Simulation summary

crystal & symmetry & system & theory & calculated band gap [eV] \\
\hline
hexagonal Zr$_{3}$Ni$_{2}$CuAl$_{3}$ & P-62m & - & r²SCAN & 0.0 \\
trigonal C$_{6}$H$_{15}$N$_{3}$OP$_{2}$ & P-3 & - & HSE06 & 5.5 \\
alpha-AlAsO$_{4}$ & - & +1.5% (0001) biaxial strain & HSE06 & 6.2 \\
triclinic Zn$_{16}$ReP$_{7}$N$_{24}$ & P1 & - & r2SCANh & 1.8 \\